Calculated properties

Task: estimate the r2SCAN result for B2 MnPd in Pm-3m (-2% biaxial strain in the (110) plane) (remark: not the ground state).
Answer: density of states within about 0.2 eV of the Fermi level 0.454 states/eV per atom, spin polarisation near the Fermi level -40.68 %, largest spin moment on one atom 4.206 μB and mean in-plane stress, positive in tension -4.317 GPa
When unstrained MnPd (P4/mmm) is measured, the ordered moment is 4.4 μB (for Mn, neutron diffraction).

Task: estimate the r2SCAN result for π-Al₉FeMg₃Si₅.
Answer: rms displacement along one axis at 0 K (Mg) 0.064 Å, rms displacement along one axis at 0 K (Fe) 0.036 Å, rms displacement along one axis at 0 K (Al) 0.057 Å and rms displacement along one axis at 0 K (Si) 0.053 Å

Task: estimate the r2SCAN+rVV10 result for Fm-3m PtIn2(110) on Fm-3m TaN(100).
Answer: work of separation 1.60 J/m², shortest distance across 2.56 Å and contact potential 1.43 eV

Q: What does r2SCAN give for La2P4O13 in C2221?
A: The field gradient Vzz (La) is -5.41 ×10²¹ V/m², the field gradient's asymmetry (La) is 0.66, the quadrupole coupling size (La) is 27.0 MHz and the highest NQR line (La) is 5.51 MHz.

Task: estimate the r2SCAN result for Pd3CuAs in P21/m.
Answer: field gradient Vzz (Cu) 3.09 ×10²¹ V/m², field gradient's asymmetry (Cu) 0.26, quadrupole coupling size (Cu) 16.4 MHz, highest NQR line (Cu) 8.30 MHz, field gradient Vzz (As) 7.58 ×10²¹ V/m² and field gradient's asymmetry (As) 0.54

Task: estimate the optB88-vdW result for SnGe in P-3m1.
Answer: lowest optical phonon at the zone centre (negative if imaginary) 35.42 cm⁻¹

Task: estimate the r2SCAN result for AlZn₂Ag in No. 25.
Answer: interband ε2 (0.5 eV) 81, interband ε2 (0.75 eV) 77, interband ε2 (1 eV) 72, interband ε2 (1.25 eV) 56, interband ε2 (1.5 eV) 49 and interband ε2 (2 eV) 32

Q: What does r2SCAN+rVV10 give for Im-3m W(111) on P-3m1 Pd3P2S8(0001) (remark: this method failed a lab check: work of separation)?
A: The work of separation is 3.10 J/m².

Task: estimate the r2SCAN+rVV10 result for CsAs₅S₈ in No. 8.
Answer: density 3.76 g/cm³, energy above competing phases 89 meV/atom and cohesive energy 3.19 eV/atom

Q: What does PBEsol give for La₄N₂O₃ in No. 12 (+2.4% (001) biaxial strain)?
A: The volume is 19.2 Å³ per atom.

Q: What does r2SCAN give for a Ca₂Si₅N₈(111̄) slab in No. 9 (remark: may be polar)?
A: The surface energy is 2.17 J/m².

Task: estimate the r2SCAN+rVV10 result for SnMgTe₂ in No. 166.
Answer: resistivity times mean free path along worst axis 900 ×10⁻¹⁶ Ω m²

Task: estimate the r2SCAN+D3(BJ) result for CuAu3F8 in C2/m.
Answer: mean distance from Au to its 4 nearest neighbours 2.097 Å and mean distance from Cu to its 4 nearest neighbours 1.892 Å

Q: What does a learned potential, harmonic, on a structure that the potential relaxed and DFT didn't give for La4Ni2TiSnO12 in P21/m?
A: The lowest optical phonon at Γ (negative if imaginary) by a learned potential is -77 cm⁻¹, the highest phonon at Γ without the LO shift by a learned potential is 737 cm⁻¹, the lowest phonon among the waves that double the cell (negative if imaginary) by a learned potential is -75 cm⁻¹, the most imaginary phonon (negative, or 0 if there is none) by a learned potential is -77 cm⁻¹ and the top of the phonon spectrum by a learned potential is 738 cm⁻¹.

Q: What does r2SCAN give for Al₂ZnAg₂ in No. 15?
A: The plasma frequency is 6.77 eV, the rms Fermi velocity is 11.2 ×10⁵ m/s, the resistivity times mean free path is 12.6 ×10⁻¹⁶ Ω m², the lowest plasma frequency is 5.60 eV, the highest plasma frequency is 8.52 eV and the resistivity times mean free path along best axis is 8.38 ×10⁻¹⁶ Ω m².

Task: estimate the r2SCAN result for K4ZrO4 in P-1.
Answer: calculated band gap 3.49 eV

Q: What does r2SCAN+U give for SrCo2O4 in Pmmn?
A: The bulk modulus is 156 GPa.

Q: What does r2SCAN+rVV10 give for InTl₂KCl₆ in No. 148?
A: The distance to the next valence band is 0.10 eV.

Q: What does r2SCAN give for Pt₃RhSr₂Ge₄ in No. 115?
A: The mean Bader charge (Sr) is 1.42 e, the mean Bader charge (Rh) is -0.49 e, the mean Bader charge (Pt) is -1.14 e and the mean Bader charge (Ge) is 0.27 e.

Q: What does r2SCANh give for Li₂B₃O₄N in No. 36?
A: The calculated least direct gap is 8.18 eV, the density is 3.11 g/cm³ and the energy above competing phases is 83 meV/atom.

Task: estimate the HSE06 result for the Cl(Se) defect in 2H-tungsten(IV) selenide in No. 194.
Answer: zero phonon line (hole capture at charge 0) 1.23 eV, relaxation energy (hole capture at charge 0) 0.19 eV, mean phonon energy (hole capture at charge 0) 20 meV, lower bound on the Huang Rhys factor (hole capture at charge 0) 9.2, classical barrier to nonradiative capture (hole capture at charge 0) 1.48 eV and emission peak if radiative (hole capture at charge 0) 1.05 eV

Task: estimate the r2SCAN+U result for TmMnO3 in Pnma.
Answer: shear modulus 80 GPa and Young's modulus 209 GPa

Task: estimate the PET-OMAD-S (machine-learned potential) result for CaLiRbSe₂ in No. 119.
Answer: volume 29.8 Å³ per atom

Task: estimate the r2SCAN + spin-orbit coupling result for SmTe2 in P4/nmm (remark: The undoped crystal's own electrons and holes change the coefficient by 10 μV/K or more up to 10²⁰ per cm³ at 300 K, up to 10²¹ at 600 K and up to 10²¹ at 900 K, and the second set's often at heavier doping and lower temperature too. Those values hang on the overlap, and on giving electrons and holes the same relaxation time. r2SCAN can close a real gap).
Answer: undoped Seebeck coefficient with scattering by density of states (300 K) 8 μV/K, undoped Seebeck coefficient with scattering by density of states (600 K) 10 μV/K and undoped Seebeck coefficient with scattering by density of states (900 K) 13 μV/K

Task: estimate the PBEsol result for FeN₂ (iron pernitride) in No. 58.
Answer: density of states within about 0.4 eV of the Fermi level 0.888 states/eV per atom, spin polarisation near the Fermi level -6.89 % and largest spin moment on one atom 0.051 μB

Q: What does r2SCAN+U+rVV10 give for Hg3CrO2F6 in C2/m?
A: The energy above hull is 44 meV/atom, the density is 7.39 g/cm³ and the formation energy with spin-orbit coupling is -1.718 eV/atom.

Q: What does r2SCAN+U give for CrTbTeO₆ in No. 163 (remark: without LO-TO splitting)?
A: The highest zone-center phonon is 744 cm⁻¹.

Q: What does r2SCAN give for GaAs3O9 in Cc?
A: The strongest Raman line is 371 cm-1, the strongest Raman line percent of area is 18, the strongest Raman line efficiency is 120 ×10⁻⁹ per cm per sr, the total Raman efficiency is 680 ×10⁻⁹ per cm per sr and the mean electronic permittivity is 3.13.

Task: estimate the r2SCAN+rVV10 result for Sn₂Hg₃Fr₂S₈ in No. 2.
Answer: energy above hull 0.0 meV/atom, density 5.78 g/cm³ and formation energy with spin-orbit coupling -0.655 eV/atom

Task: estimate the r2SCAN+rVV10 with HSE06 band edges result for the Mg(Bi) defect in rhombohedral bismuth triselenide in No. 166.
Answer: transition level above valence band (0/-1) 0.00 eV and transition level below conduction band (0/-1) 0.82 eV

Task: estimate the r2SCAN with HSE06 band edges result for the Hᵢ defect in tetragonal perovskite barium titanium oxide (remark: By its imaginary polar vibration the perfect crystal would distort at 0 K, and these numbers are for the undistorted form).
Answer: transition level below conduction band (+1/0) 0.00 eV

Task: estimate the r2SCAN result for ScCuCaS₃ in No. 62.
Answer: mean Bader basin volume (Ca) 13.9 Å³, mean Bader basin volume (Cu) 12.6 Å³, mean Bader basin volume (Sc) 10.1 Å³ and mean Bader basin volume (S) 26.3 Å³